We ran r2SCAN meta-GGA on hexagonal Zr5Pb3Si in P63/mcm, hexagonal and found that its heat capacity Cv at 50 K is 81.0 J/(mol K), its heat capacity Cv at 100 K is 154.8 J/(mol K), its heat capacity Cv at 200 K is 200.7 J/(mol K), its heat capacity Cv at 298 K is 212.4 J/(mol K), its heat capacity Cv at 600 K is 221.4 J/(mol K) and its heat capacity Cv at 1000 K is 223.2 J/(mol K).

When rhombohedral Sr3ScCrO6 in R-3c, rhombohedral is calculated with r2SCAN+U, the heat capacity Cv at 50 K is 31 J/(mol K), the heat capacity Cv at 100 K is 95 J/(mol K), the heat capacity Cv at 200 K is 183 J/(mol K), the heat capacity Cv at 298 K is 223 J/(mol K), the heat capacity Cv at 600 K is 260 J/(mol K) and the heat capacity Cv at 1000 K is 268 J/(mol K).

We ran r2SCAN+rVV10 on Th3Bi4 in I-43d and found that its heat capacity Cv at 50 K is 107.1 J/(mol K), its heat capacity Cv at 100 K is 152.6 J/(mol K), its heat capacity Cv at 200 K is 168.7 J/(mol K), its heat capacity Cv at 298 K is 172.2 J/(mol K), its heat capacity Cv at 600 K is 173.6 J/(mol K) and its heat capacity Cv at 1000 K is 174.3 J/(mol K).

When Ba4Y2Cu6O13 in Pmmm is calculated with r2SCAN meta-GGA, the heat capacity Cv at 50 K is 115 J/(mol K), the heat capacity Cv at 100 K is 278 J/(mol K), the heat capacity Cv at 200 K is 455 J/(mol K), the heat capacity Cv at 298 K is 530 J/(mol K), the heat capacity Cv at 600 K is 598 J/(mol K) and the heat capacity Cv at 1000 K is 612 J/(mol K).

We ran r2SCAN meta-GGA on orthorhombic SrGaO(BO3) in Pccn, orthorhombic and found that its heat capacity Cv at 50 K is 24.5 J/(mol K), its heat capacity Cv at 100 K is 57.4 J/(mol K), its heat capacity Cv at 200 K is 95.9 J/(mol K), its heat capacity Cv at 298 K is 119.0 J/(mol K), its heat capacity Cv at 600 K is 152.6 J/(mol K) and its heat capacity Cv at 1000 K is 165.2 J/(mol K).

When Ag2CdSiTe2Se2 in Fmm2 is calculated with r2SCAN+rVV10, the heat capacity Cv at 50 K is 92.8 J/(mol K), the heat capacity Cv at 100 K is 144.8 J/(mol K), the heat capacity Cv at 200 K is 179.2 J/(mol K), the heat capacity Cv at 298 K is 189.6 J/(mol K), the heat capacity Cv at 600 K is 196.8 J/(mol K) and the heat capacity Cv at 1000 K is 198.4 J/(mol K).

We ran r2SCAN meta-GGA on Y4Ti3GeO14 in R-3m and found that its heat capacity Cv at 50 K is 62 J/(mol K), its heat capacity Cv at 100 K is 165 J/(mol K), its heat capacity Cv at 200 K is 332 J/(mol K), its heat capacity Cv at 298 K is 420 J/(mol K), its heat capacity Cv at 600 K is 508 J/(mol K) and its heat capacity Cv at 1000 K is 535 J/(mol K).

We ran r2SCAN+rVV10 on tetragonal RaFe2Se4 in I4/m, tetragonal and found that its heat capacity Cv at 50 K is 74.2 J/(mol K), its heat capacity Cv at 100 K is 120.4 J/(mol K), its heat capacity Cv at 200 K is 155.4 J/(mol K), its heat capacity Cv at 298 K is 165.2 J/(mol K), its heat capacity Cv at 600 K is 172.2 J/(mol K) and its heat capacity Cv at 1000 K is 173.6 J/(mol K).

When cubic Rb2AgGaF6 in Fm-3m, cubic is calculated with r2SCAN meta-GGA, the heat capacity Cv at 50 K is 88 J/(mol K), the heat capacity Cv at 100 K is 146 J/(mol K), the heat capacity Cv at 200 K is 202 J/(mol K), the heat capacity Cv at 298 K is 224 J/(mol K), the heat capacity Cv at 600 K is 242 J/(mol K) and the heat capacity Cv at 1000 K is 247 J/(mol K).

When rhombohedral CaMnSe2 in R-3m, rhombohedral is calculated with r2SCAN meta-GGA, the heat capacity Cv at 50 K is 36.4 J/(mol K), the heat capacity Cv at 100 K is 72.4 J/(mol K), the heat capacity Cv at 200 K is 91.2 J/(mol K), the heat capacity Cv at 298 K is 96.0 J/(mol K), the heat capacity Cv at 600 K is 98.8 J/(mol K) and the heat capacity Cv at 1000 K is 99.6 J/(mol K).

We ran r2SCAN meta-GGA on hexagonal Cr2GaC in P63/mmc, hexagonal and found that its heat capacity Cv at 50 K is 12.8 J/(mol K), its heat capacity Cv at 100 K is 38.8 J/(mol K), its heat capacity Cv at 200 K is 66.8 J/(mol K), its heat capacity Cv at 298 K is 80.0 J/(mol K), its heat capacity Cv at 600 K is 93.6 J/(mol K) and its heat capacity Cv at 1000 K is 97.2 J/(mol K).

We ran r2SCAN meta-GGA on GaAl3N4 in P-43m and found that its heat capacity Cv at 50 K is 5.6 J/(mol K), its heat capacity Cv at 100 K is 28.8 J/(mol K), its heat capacity Cv at 200 K is 83.2 J/(mol K), its heat capacity Cv at 298 K is 124.0 J/(mol K), its heat capacity Cv at 600 K is 174.4 J/(mol K) and its heat capacity Cv at 1000 K is 189.6 J/(mol K).

When Gd6NiTe2 in P-62m is calculated with r2SCAN+rVV10, the heat capacity Cv at 50 K is 126.0 J/(mol K), the heat capacity Cv at 100 K is 190.8 J/(mol K), the heat capacity Cv at 200 K is 215.1 J/(mol K), the heat capacity Cv at 298 K is 220.5 J/(mol K), the heat capacity Cv at 600 K is 223.2 J/(mol K) and the heat capacity Cv at 1000 K is 224.1 J/(mol K).

When orthorhombic DyCo(CN)6·4H2O in Cmcm, orthorhombic is calculated with r2SCAN+rVV10, the heat capacity Cv at 50 K is 73 J/(mol K), the heat capacity Cv at 100 K is 169 J/(mol K), the heat capacity Cv at 200 K is 307 J/(mol K), the heat capacity Cv at 298 K is 385 J/(mol K), the heat capacity Cv at 600 K is 481 J/(mol K) and the heat capacity Cv at 1000 K is 541 J/(mol K).

We ran r2SCAN+U on orthorhombic Sr3AcMn2O8 in Amm2, orthorhombic and found that its heat capacity Cv at 50 K is 49 J/(mol K), its heat capacity Cv at 100 K is 134 J/(mol K), its heat capacity Cv at 200 K is 245 J/(mol K), its heat capacity Cv at 298 K is 293 J/(mol K), its heat capacity Cv at 600 K is 333 J/(mol K) and its heat capacity Cv at 1000 K is 343 J/(mol K).

When HoCoSi2 in Cmcm is calculated with r2SCAN meta-GGA, the heat capacity Cv at 50 K is 21.2 J/(mol K), the heat capacity Cv at 100 K is 49.2 J/(mol K), the heat capacity Cv at 200 K is 78.4 J/(mol K), the heat capacity Cv at 298 K is 88.8 J/(mol K), the heat capacity Cv at 600 K is 96.8 J/(mol K) and the heat capacity Cv at 1000 K is 98.8 J/(mol K).

We ran r2SCAN+rVV10 on PbSnS3 in Pnma and found that its heat capacity Cv at 50 K is 39.0 J/(mol K), its heat capacity Cv at 100 K is 74.5 J/(mol K), its heat capacity Cv at 200 K is 106.0 J/(mol K), its heat capacity Cv at 298 K is 115.5 J/(mol K), its heat capacity Cv at 600 K is 122.5 J/(mol K) and its heat capacity Cv at 1000 K is 124.0 J/(mol K).

We ran r2SCAN meta-GGA on tetragonal Na2PdCl4 in P4/ncc, tetragonal and found that its heat capacity Cv at 50 K is 56.7 J/(mol K), its heat capacity Cv at 100 K is 112.0 J/(mol K), its heat capacity Cv at 200 K is 152.6 J/(mol K), its heat capacity Cv at 298 K is 163.8 J/(mol K), its heat capacity Cv at 600 K is 171.5 J/(mol K) and its heat capacity Cv at 1000 K is 173.6 J/(mol K).

When triclinic NaC4N3 in P-1, triclinic is calculated with r2SCAN meta-GGA, the heat capacity Cv at 50 K is 35.2 J/(mol K), the heat capacity Cv at 100 K is 71.2 J/(mol K), the heat capacity Cv at 200 K is 108.0 J/(mol K), the heat capacity Cv at 298 K is 129.6 J/(mol K), the heat capacity Cv at 600 K is 160.0 J/(mol K) and the heat capacity Cv at 1000 K is 178.4 J/(mol K).

We ran r2SCAN+rVV10 on hexagonal W3MoTe2Se6 in P-6m2, hexagonal and found that its heat capacity Cv at 50 K is 72 J/(mol K), its heat capacity Cv at 100 K is 175 J/(mol K), its heat capacity Cv at 200 K is 257 J/(mol K), its heat capacity Cv at 298 K is 278 J/(mol K), its heat capacity Cv at 600 K is 294 J/(mol K) and its heat capacity Cv at 1000 K is 298 J/(mol K).

We ran r2SCAN meta-GGA on Sr3Ga2N4 in Pnna and found that its heat capacity Cv at 50 K is 43.2 J/(mol K), its heat capacity Cv at 100 K is 97.2 J/(mol K), its heat capacity Cv at 200 K is 158.4 J/(mol K), its heat capacity Cv at 298 K is 186.3 J/(mol K), its heat capacity Cv at 600 K is 213.3 J/(mol K) and its heat capacity Cv at 1000 K is 220.5 J/(mol K).

We ran r2SCAN meta-GGA on MnPd2 in Pnma and found that its heat capacity Cv at 50 K is 22.8 J/(mol K), its heat capacity Cv at 100 K is 51.3 J/(mol K), its heat capacity Cv at 200 K is 67.5 J/(mol K), its heat capacity Cv at 298 K is 71.4 J/(mol K), its heat capacity Cv at 600 K is 74.1 J/(mol K) and its heat capacity Cv at 1000 K is 74.4 J/(mol K).

We ran r2SCAN+rVV10 on monoclinic BaCuS3 in P21, monoclinic and found that its heat capacity Cv at 50 K is 40.0 J/(mol K), its heat capacity Cv at 100 K is 76.5 J/(mol K), its heat capacity Cv at 200 K is 105.5 J/(mol K), its heat capacity Cv at 298 K is 115.0 J/(mol K), its heat capacity Cv at 600 K is 122.0 J/(mol K) and its heat capacity Cv at 1000 K is 124.0 J/(mol K).

We ran r2SCAN meta-GGA on monoclinic TlZn(SO4)Cl in P21/c, monoclinic and found that its heat capacity Cv at 50 K is 61.6 J/(mol K), its heat capacity Cv at 100 K is 92.8 J/(mol K), its heat capacity Cv at 200 K is 126.4 J/(mol K), its heat capacity Cv at 298 K is 147.2 J/(mol K), its heat capacity Cv at 600 K is 178.4 J/(mol K) and its heat capacity Cv at 1000 K is 190.4 J/(mol K).

When monoclinic Gd2TiO5 in P21/c, monoclinic is calculated with r2SCAN meta-GGA, the heat capacity Cv at 50 K is 28.8 J/(mol K), the heat capacity Cv at 100 K is 72.8 J/(mol K), the heat capacity Cv at 200 K is 128.8 J/(mol K), the heat capacity Cv at 298 K is 156.8 J/(mol K), the heat capacity Cv at 600 K is 185.6 J/(mol K) and the heat capacity Cv at 1000 K is 194.4 J/(mol K).

When tetragonal KTlCl4 in I41/a, tetragonal is calculated with r2SCAN+rVV10, the heat capacity Cv at 50 K is 70.8 J/(mol K), the heat capacity Cv at 100 K is 109.8 J/(mol K), the heat capacity Cv at 200 K is 135.6 J/(mol K), the heat capacity Cv at 298 K is 142.8 J/(mol K), the heat capacity Cv at 600 K is 148.2 J/(mol K) and the heat capacity Cv at 1000 K is 148.8 J/(mol K).

We ran r2SCAN+rVV10 on rhombohedral Rb4CdBr6 in R-3c, rhombohedral and found that its heat capacity Cv at 50 K is 176 J/(mol K), its heat capacity Cv at 100 K is 242 J/(mol K), its heat capacity Cv at 200 K is 265 J/(mol K), its heat capacity Cv at 298 K is 271 J/(mol K), its heat capacity Cv at 600 K is 274 J/(mol K) and its heat capacity Cv at 1000 K is 274 J/(mol K).

When cubic PtBe5 in F-43m, cubic is calculated with r2SCAN meta-GGA, the heat capacity Cv at 50 K is 9.6 J/(mol K), the heat capacity Cv at 100 K is 28.2 J/(mol K), the heat capacity Cv at 200 K is 71.4 J/(mol K), the heat capacity Cv at 298 K is 100.2 J/(mol K), the heat capacity Cv at 600 K is 133.8 J/(mol K) and the heat capacity Cv at 1000 K is 143.4 J/(mol K).

When tetragonal Cs3CoCl5 in I4/mcm, tetragonal is calculated with r2SCAN+U+rVV10, the heat capacity Cv at 50 K is 124.2 J/(mol K), the heat capacity Cv at 100 K is 176.4 J/(mol K), the heat capacity Cv at 200 K is 207.0 J/(mol K), the heat capacity Cv at 298 K is 216.0 J/(mol K), the heat capacity Cv at 600 K is 222.3 J/(mol K) and the heat capacity Cv at 1000 K is 224.1 J/(mol K).

When cubic Sr2Pt3O9 in I23, cubic is calculated with r2SCAN meta-GGA, the heat capacity Cv at 50 K is 50 J/(mol K), the heat capacity Cv at 100 K is 112 J/(mol K), the heat capacity Cv at 200 K is 209 J/(mol K), the heat capacity Cv at 298 K is 265 J/(mol K), the heat capacity Cv at 600 K is 323 J/(mol K) and the heat capacity Cv at 1000 K is 339 J/(mol K).

When hexagonal Ho2OSeF2 in P63/m, hexagonal is calculated with r2SCAN meta-GGA, the heat capacity Cv at 50 K is 30.0 J/(mol K), the heat capacity Cv at 100 K is 71.4 J/(mol K), the heat capacity Cv at 200 K is 114.0 J/(mol K), the heat capacity Cv at 298 K is 130.8 J/(mol K), the heat capacity Cv at 600 K is 144.6 J/(mol K) and the heat capacity Cv at 1000 K is 147.6 J/(mol K).

In the lab, HfO2 (phase not stated) shows a heat capacity of 58.99 J/(mol K) (298 K). We ran r2SCAN meta-GGA on orthorhombic HfO2 in Pmn21, orthorhombic and found that its heat capacity Cv at 50 K is 8.4 J/(mol K), its heat capacity Cv at 100 K is 22.8 J/(mol K), its heat capacity Cv at 200 K is 44.1 J/(mol K), its heat capacity Cv at 298 K is 56.4 J/(mol K), its heat capacity Cv at 600 K is 69.0 J/(mol K) and its heat capacity Cv at 1000 K is 72.6 J/(mol K).